First-principles data

Calculations on Sm3InN in Pm-3m with PET-OMat-S (machine-learned potential) yield a unit cell volume of 121.7 Å³ and a number of atoms in the cell of 5.
Calculations on MnFeTi4O8 in F-43m with SevenNet-0 (machine-learned potential) yield a unit cell volume (56 atoms) of 637.3 Å³ and a volume per atom of 11.38 Å³.
With r2SCAN, we obtain for Ga2Sn2Bi in I4/mmm a conventional cell volume (10 atoms) of 251.1 Å³.
Calculations on Ti2Sn in P63/mmc with LDA yield a conventional cell volume (Z = 2) of 104.1 Å³.